DFT results

Crystal & Space group & Method & Average volume per atom [Å³ per atom] \\
\hline
cubic V6SiAs & Pm-3 & BLYP & 14 \\
orthorhombic Rh2Ag3Zn3 & Pmma & r²SCAN & 15 \\
tetragonal GdPt3Si & P4mm & r2SCAN+rVV10 & 18 \\
monoclinic Li4FeTaO6 & C2 & r2SCAN+U & 9 \\